DFT results

| Crystal | Space group | Theory | Result |
|---|---|---|---|
| Sr2ZrSe4 | Pnma | r²SCAN | unit cell volume (Z = 4) 796.6 Å³ |
| monoclinic NbYO4 | P2/c | GGA-PBEsol | unit cell volume (Z = 2) 143.1 Å³ |
| orthorhombic AlCuW2 | Pmmm | EAM (force field) | unit cell volume 64.01 Å³; number of formula units Z 1; volume per atom 16.00 Å³ |
| tetragonal AlRu5Ti4 | P4/mmm | SevenNet-0 (machine-learned potential) | unit cell volume (Z = 1) 144.6 Å³; volume per atom 14.46 Å³ |
| Ni2Ge | P-62m | r²SCAN | unit cell volume 105.2 Å³; number of atoms in the cell 9 |
| rhombohedral TaNTe | R-3m | r2SCAN+D3(BJ) | unit cell volume (hexagonal axes) 334.3 Å³; number of atoms in the cell 18 |
| tetragonal Al2Os2YB | P4/mmm | BLYP | unit cell volume (6 atoms) 100.0 Å³; volume per atom 16.67 Å³ |
| tetragonal CoY4Si2 | I4/mmm | r²SCAN | unit cell volume 328.7 Å³; number of formula units Z 2 |
| orthorhombic GaInN2 | Pna21 | GFN1-xTB (tight binding) | unit cell volume (16 atoms) 237.9 Å³ |
| spinel Cr2HgS4 | - | rev-vdW-DF2 | unit cell volume (56 atoms) 1083 Å³ |
| trigonal Ir2Si3 | P-3m1 | PET-OMat-S (machine-learned potential) | unit cell volume (Z = 1) 74.09 Å³ |
| tetragonal SnAlNaTe4 | I-4 | PET-OMat-S (machine-learned potential) | unit cell volume 543.9 Å³; number of atoms in the cell 14 |
| rhombohedral ZnHgSSe | R3m | HSE | unit cell volume (hexagonal axes) 882.9 Å³; number of formula units Z 9; volume per atom 24.52 Å³ |
| trigonal Ni2CoLa6Ba3 | P-31m | HSE | unit cell volume (Z = 1) 463.8 Å³; volume per atom 38.65 Å³ |
| rock-salt BaTe | Fm-3m | r²SCAN | unit cell volume (8 atoms) 352.1 Å³; volume per atom 44.02 Å³ |
| orthorhombic TiZr3S8 | Cmmm | r²SCAN | unit cell volume 537.5 Å³; number of formula units Z 2; volume per atom 22.40 Å³ |
| kesterite-type SnZnCu2S4 | - | HSE12s | unit cell volume 325.2 Å³; number of formula units Z 2 |
| hexagonal Cu3Nb4 | P6/mmm | PET-MAD-S 1.6 (machine-learned potential) | unit cell volume 107.1 Å³; number of atoms in the cell 7 |
| monoclinic FeLi2P4O12 | Pc | HSE | unit cell volume 921.1 Å³; number of atoms in the cell 76 |
| triclinic Sn3TiCu8S12 | P1 | HSE | unit cell volume (Z = 1) 480.2 Å³ |
| B2 NiMn | Pm-3m | r²SCAN | unit cell volume 24.91 Å³; number of atoms in the cell 2; volume per atom 12.45 Å³ |
| tetragonal Au3Pd4Mg | I4/mmm | r²SCAN | unit cell volume (16 atoms) 255.4 Å³; volume per atom 15.96 Å³ |
| tetragonal Cd2Rb2F4BrCl | I4mm | MACE-MPA-0+D3(BJ) (machine-learned potential) | unit cell volume 487.7 Å³; number of atoms in the cell 20 |
| hexagonal CoCN2 | P63/mmc | HSE | unit cell volume (Z = 2) 70.78 Å³; volume per atom 8.847 Å³ |
| Zr2GaBi | Amm2 | PET-OMat-S (machine-learned potential) | unit cell volume (8 atoms) 179.4 Å³ |
| CaMnHfO4 | Pmc21 | r2SCAN+U | unit cell volume 339.4 Å³; number of formula units Z 4; volume per atom 12.12 Å³ |
| LiLuTe2 | R-3m | r2SCAN-L | unit cell volume (hexagonal axes) 330.6 Å³; number of atoms in the cell 12 |
| tetragonal AgMgCa | I4mm | r²SCAN | unit cell volume (6 atoms) 146.2 Å³ |
| rhombohedral Tl2Se3 | R-3m | r2SCAN+rVV10 | unit cell volume (hexagonal axes, Z = 3) 387.3 Å³; volume per atom 25.82 Å³ |
| rhombohedral CuCdGeSiO6 | R3 | GGA-PBEsol | unit cell volume (hexagonal axes) 304.0 Å³; number of formula units Z 3 |
| monoclinic AlIn4P3Sb2 | Cm | GGA-PBEsol | unit cell volume 550.7 Å³; number of formula units Z 2 |
| monoclinic Zn3CdO4 | Cm | MACE-MPA-0 (machine-learned potential) | unit cell volume 215.4 Å³; number of formula units Z 2 |